Calculated properties

| Formula | Symmetry | System | Functional | Remark | Surface IP [eV] |
|---|---|---|---|---|---|
| MgSiTeO6 | P-31c | (10-12) surface, ending in 2 O over O, from the bulk band edges | DFT (r2SCAN) | - | 8.48 |
| In4As3P(010) surface | Pmm2 | InAs-terminated, with InP beneath, from the bulk band edges | hybrid DFT (HSE06) | - | 5.27 |
| NaLiTe(100) surface | P4/nmm | 6.7 Å film | rMS-RPBEl | - | 4.55 |
| SnSb2Te4(10-14) surface | R-3m | terminated by half a plane of Sn, with Te beneath, from the bulk band edges | hybrid DFT (HSE06) | - | 4.53 |
| Fe4O(PO4)2(100) surface | P2_1/c | Fe-terminated, with O, O, FeO2, FeO2P, P, O and FeO beneath, from the bulk band edges | r²SCAN+U | - | 4.85 |
| C8H11NO7(1-10) surface | P-1 | HO-terminated, with O beneath, from the bulk band edges | hybrid DFT (HSE06) | - | 6.34 |
| barium copper sulfur fluoride(102) surface | P4/nmm | CuF-terminated, with Ba beneath, from the bulk band edges | DFT (r2SCAN) | - | 3.25 |
| AsSe2 | C2/m | atomically thin sheet, 1 layer | PBEsol+D3 | - | 4.97 |
| SrGa4Se7(010) surface | Pc | - | r²SCAN+rVV10 | - | 6.01 |
| Cu2BeSiTe4(101) surface | I-42m | terminated by half a plane of Be, with Te beneath, from the bulk band edges | r²SCAN+rVV10 | - | 4.79 |
| MgZnSe2 | I-42d | (110) surface, ending in MgZnSe2 over MgZnSe2, from the bulk band edges | hybrid DFT (HSE06) | - | 6.59 |
| RbCrSe2(11-20) surface | R3m | 5.7 Å film | SCAN+rVV10 | doubtful: the cell's symmetry or starting geometry may have kept it from a lower structure | 3.42 |